Calculated properties

Calculations on a-Ge0.46Te0.24As0.17Se0.13 with r2SCAN+rVV10 (remark: a learned potential made the glass) yield a lattice vibrational entropy at room temperature of 4.93 k_B per atom and a zero point energy EZP of 25.4 meV/atom.

Calculations on Mg2RuSi in P6_3/mmc with r2SCAN meta-GGA yield an energy above hull (E_hull) of 45 meV/atom, a cohesive energy of 3.94 eV/atom, an electronic DOS g(EF) of 0.60 per eV per atom, a bare Sommerfeld coefficient of 5.68 mJ/(mol K²) and a volumetric mass density of 4.38 g/cm3.

Calculations on Y4GaCTe in Cmcm with r2SCAN meta-GGA yield an energy above hull (E_hull) of 100 meV/atom, a cohesive energy of 4.97 eV/atom, an electronic DOS g(EF) of 0.56 per eV per atom, a bare Sommerfeld coefficient of 9.17 mJ/(mol K²), a volumetric mass density of 5.37 g/cm3 and a DFT+SOC formation energy of -0.792 eV/atom.

Calculations on ScRh5In4 in P4/mmm with r2SCAN meta-GGA yield an energy above hull (E_hull) of 40 meV/atom, a cohesive energy of 4.73 eV/atom, an electronic DOS g(EF) of 0.50 per eV per atom, a bare Sommerfeld coefficient of 11.8 mJ/(mol K²) and a volumetric mass density of 10.28 g/cm3.

With PBEsol+DMFT, we obtain for the (001) surface of Co2Al3 in I4/mmm (14.1 Å film) a coefficient of the T-linear term in the electronic heat capacity of 21.685 mJ/(mol K²).

Calculations on Zr2CuSb in P2_1/m with r2SCAN meta-GGA yield an energy above hull (E_hull) of 71 meV/atom, a cohesive energy of 5.01 eV/atom, an electronic DOS g(EF) of 0.71 per eV per atom, a bare Sommerfeld coefficient of 6.68 mJ/(mol K²), a volumetric mass density of 7.57 g/cm3 and a DFT+SOC formation energy of -0.556 eV/atom.

Calculations on Ca7Ag2Au2 in Imm2 with r2SCAN meta-GGA yield an energy above hull (E_hull) of 28 meV/atom, a cohesive energy of 2.92 eV/atom, an electronic DOS g(EF) of 0.67 per eV per atom, a bare Sommerfeld coefficient of 17.4 mJ/(mol K²), a volumetric mass density of 4.55 g/cm3 and a DFT+SOC formation energy of -0.456 eV/atom.

With r2SCAN meta-GGA, we obtain for La3Rh4Sb4 in Immm an energy above hull (E_hull) of 13 meV/atom, a cohesive energy of 4.99 eV/atom, an electronic DOS g(EF) of 0.45 per eV per atom, a bare Sommerfeld coefficient of 11.7 mJ/(mol K²), a volumetric mass density of 8.43 g/cm3 and a DFT+SOC formation energy of -1.014 eV/atom.

With r2SCAN meta-GGA, we obtain for Ca3Ir2Zn3 in Pnma an energy above hull (E_hull) of 31 meV/atom, a cohesive energy of 3.56 eV/atom, an electronic DOS g(EF) of 0.42 per eV per atom, a bare Sommerfeld coefficient of 7.84 mJ/(mol K²), a volumetric mass density of 6.86 g/cm3 and a DFT+SOC formation energy of -0.426 eV/atom.

Calculations on Pu4Fe3Al16 in P4/mmm with r2SCAN meta-GGA yield an energy above hull (E_hull) of 19 meV/atom, a cohesive energy of 4.02 eV/atom, an electronic DOS g(EF) of 0.54 per eV per atom, a bare Sommerfeld coefficient of 29.2 mJ/(mol K²), a volumetric mass density of 6.41 g/cm3 and a DFT+SOC formation energy of -0.357 eV/atom.

With r2SCAN meta-GGA, we obtain for Ti5Fe4In in P4/mmm an energy above hull (E_hull) of 29 meV/atom, a cohesive energy of 4.65 eV/atom, an electronic DOS g(EF) of 0.71 per eV per atom, a bare Sommerfeld coefficient of 16.7 mJ/(mol K²) and a volumetric mass density of 6.52 g/cm3.

With PBEsol+DMFT, we obtain for HfVS2Se2 in P2/m a coefficient of the T-linear term in the electronic heat capacity of 27.552 mJ/(mol K²).

With PBEsol+DMFT, we obtain for Hf2Ni2Au in P4/mbm a coefficient of the T-linear term in the electronic heat capacity of 6.255 mJ/(mol K²).

With r2SCAN meta-GGA, we obtain for Nb4Ru5Al in P4/mmm an energy above hull (E_hull) of 90 meV/atom, a cohesive energy of 6.48 eV/atom, an electronic DOS g(EF) of 0.68 per eV per atom, a bare Sommerfeld coefficient of 16.1 mJ/(mol K²) and a volumetric mass density of 9.80 g/cm3.

Calculations on TaFeRh6 in P4/mmm with r2SCAN meta-GGA yield an energy above hull (E_hull) of 15 meV/atom, a cohesive energy of 6.03 eV/atom, an electronic DOS g(EF) of 0.62 per eV per atom, a bare Sommerfeld coefficient of 11.76 mJ/(mol K²), a volumetric mass density of 12.68 g/cm3 and a DFT+SOC formation energy of -0.369 eV/atom.

With PBEsol+DMFT, we obtain for ordered Zr0.5Ti0.5Te2 in P2/m a coefficient of the T-linear term in the electronic heat capacity of 2.670 mJ/(mol K²).

With r2SCAN meta-GGA, we obtain for YAu2Al5 in Immm an energy above hull (E_hull) of 78 meV/atom, a cohesive energy of 4.13 eV/atom, an electronic DOS g(EF) of 0.26 per eV per atom, a bare Sommerfeld coefficient of 4.88 mJ/(mol K²), a volumetric mass density of 6.94 g/cm3 and a DFT+SOC formation energy of -0.541 eV/atom.

With r2SCAN meta-GGA, we obtain for HfCoZn in P-62m an energy above hull (E_hull) of 59 meV/atom, a cohesive energy of 4.44 eV/atom, an electronic DOS g(EF) of 0.60 per eV per atom, a bare Sommerfeld coefficient of 4.20 mJ/(mol K²), a volumetric mass density of 11.18 g/cm3 and a DFT+SOC formation energy of -0.253 eV/atom.

With r2SCAN meta-GGA, we obtain for Zr6PtAs2 in P-62m an energy above hull (E_hull) of 23 meV/atom, a cohesive energy of 6.03 eV/atom, an electronic DOS g(EF) of 0.63 per eV per atom, a bare Sommerfeld coefficient of 13.41 mJ/(mol K²), a volumetric mass density of 8.15 g/cm3 and a DFT+SOC formation energy of -0.969 eV/atom.

Calculations on W-Zr amorphous alloy (40 at.% Zr, balance W) with r2SCAN meta-GGA (remark: a learned potential made the glass) yield an electronic DOS g(EF) of 0.82 per eV per atom and an unrenormalised electronic heat capacity coefficient of 2.3 ×10⁻⁴ k_B/K per atom.

Calculations on Hf5Mn4Cu in P4/mmm with r2SCAN meta-GGA yield an energy above hull (E_hull) of 121 meV/atom, a cohesive energy of 4.90 eV/atom, an electronic DOS g(EF) of 0.87 per eV per atom, a bare Sommerfeld coefficient of 20.5 mJ/(mol K²), a volumetric mass density of 11.62 g/cm3 and a DFT+SOC formation energy of -0.051 eV/atom.

Calculations on CrRh2Al8 in Immm with r2SCAN meta-GGA yield an energy above hull (E_hull) of 37 meV/atom, a cohesive energy of 4.46 eV/atom, an electronic DOS g(EF) of 0.17 per eV per atom, a bare Sommerfeld coefficient of 4.4 mJ/(mol K²) and a volumetric mass density of 4.86 g/cm3.

With r2SCAN meta-GGA, we obtain for La3Ni3Ga2 in Cmcm an energy above hull (E_hull) of 62 meV/atom, a cohesive energy of 4.39 eV/atom, an electronic DOS g(EF) of 0.74 per eV per atom, a bare Sommerfeld coefficient of 14.00 mJ/(mol K²) and a volumetric mass density of 7.36 g/cm3.

With PBEsol+DMFT, we obtain for LaCrO4 in C2/c (on the lattice of LaMoO4) a coefficient of the T-linear term in the electronic heat capacity of 34.860 mJ/(mol K²).